First-principles data

MnRh2Ir in I4/mmm, no. 139 by r²SCAN → volume of the unit cell (Z = 2) 110.4 Å³, volume per atom 13.80 Å³
SnMo6S8 Chevrel phase by r²SCAN → unit cell volume (hexagonal axes) 850.1 Å³, number of atoms in the cell 45, volume per atom 18.89 Å³
BaCaZn2 in R3m, no. 160 by r²SCAN → unit cell volume (hexagonal axes) 403.7 Å³, number of formula units Z 3
PbMn5Cl12 in C2/m, no. 12 by r2SCAN+U+rVV10 → unit-cell volume 865.8 Å³, number of formula units Z 2, volume per atom 24.05 Å³
Zr2NiAsP in P63/mmc, no. 194 by vdW-DF3-opt2 → volume of the conventional unit cell 166.4 Å³, number of formula units Z 2
Mn2Co6Al7Pb in P4/nmm, no. 129 by r²SCAN → conventional cell volume (Z = 2) 423.4 Å³
ZnWO4 in P2/c, no. 13 by r2SCAN+rVV10 → unit-cell volume 130.3 Å³, number of formula units Z 2
Nb2W2Mo in I4/mmm by PET-OMat-S (machine-learned potential) → unit cell volume 168.5 Å³, number of formula units Z 2